First-principles data

rhombohedral Mg₂BO₃F (No. 167)
functional: DFT (r2SCAN)
unit cell volume (hexagonal axes, 42 atoms): 664.3 Å³
volume per atom: 15.82 Å³

monoclinic Zn₂InGa₈ (No. 8)
functional: DFT (r2SCAN)
cell volume: 416.0 Å³
number of formula units Z: 2

zinc-blende TiC (No. 216)
functional: DFT (PBEsol)
unit-cell volume: 102.9 Å³
number of atoms in the cell: 8

tetragonal Nb₂V (No. 139)
functional: DFT (r2SCAN)
unit cell volume: 100.6 Å³
number of formula units Z: 2

CuPt-type GaAs₀.₅Sb₀.₅
functional: revPBE+D3(BJ)
cell volume (hexagonal axes, 12 atoms): 306.0 Å³

monoclinic Cs₃TlF₆ (No. 14)
functional: DFT (r2SCAN)
cell volume: 471.8 Å³
number of atoms in the cell: 20

TaPtS4 (P2/m)
functional: r²SCAN+D3(BJ)
unit cell volume (6 atoms): 119.2 Å³

monoclinic Co₂PtNi₃Al₆ (No. 10)
functional: DFT (r2SCAN)
cell volume V: 145.9 Å³
number of atoms in the cell: 12

BaCdGa3 (F222)
functional: hybrid DFT (HSE06)
unit cell volume: 479.4 Å³
number of formula units Z: 4

orthorhombic Pd₅Au₆Bi (No. 71)
functional: DFT (r2SCAN)
cell volume V: 411.4 Å³
number of atoms in the cell: 24

cubic La₃YO₆ (No. 206)
functional: DFT (r2SCAN)
volume of the unit cell (80 atoms): 1402 Å³
volume per atom: 17.52 Å³

Pd3Rh (Pm-3m)
functional: DFT (PBEsol)
volume of the conventional unit cell (Z = 1): 57.12 Å³

tetragonal MnRu₂Sn (No. 123)
functional: MACE-MPA-0 (machine-learned potential)
volume of the unit cell: 61.11 Å³
number of formula units Z: 1

CsCl-type TiFe
functional: AM05
unit cell volume (2 atoms): 24.74 Å³
volume per atom: 12.37 Å³

orthorhombic Sr₄Sc₂Co₂O₉ (No. 69)
functional: PBE+U
cell volume: 1042 Å³
number of formula units Z: 4

hexagonal LiGa₂ (No. 191)
functional: DFT (PBEsol)
remark: doubtful
volume of the conventional unit cell: 50.57 Å³
number of formula units Z: 1

hexagonal Tb₃TiBi₅ (No. 193)
functional: r²SCAN+rVV10
cell volume: 484.6 Å³
number of formula units Z: 2

trigonal CdHgTe₂ (No. 156)
functional: rev-vdW-DF2
volume of the conventional unit cell: 142.7 Å³
number of formula units Z: 1

hexagonal BaAgP (No. 194)
functional: DFT (PBEsol)
cell volume V (Z = 2): 151.0 Å³

tetragonal Cd₂GePbP₄ (No. 82)
functional: SevenNet-0 (machine-learned potential)
conventional cell volume (Z = 2): 415.0 Å³

hexagonal CoSn (No. 191)
functional: DFT (r2SCAN)
unit cell volume: 102.8 Å³
number of formula units Z: 3

orthorhombic CaYZn₂Ga₄ (No. 38)
functional: r²SCAN+SOC
cell volume V (Z = 2): 302.7 Å³
volume per atom: 18.92 Å³

TiRuIr6 (P4/mmm)
functional: DFT (r2SCAN)
cell volume (Z = 1): 113.5 Å³

monoclinic KPb₂MnBr₈ (No. 10)
functional: r²SCAN+U+rVV10
volume of the unit cell (12 atoms): 401.3 Å³